First-principles data

With r²SCAN, we obtain for PtRhF6 [P-1] an absolute local spin moment on Pt including SOC of 0.51 Bohr magnetons.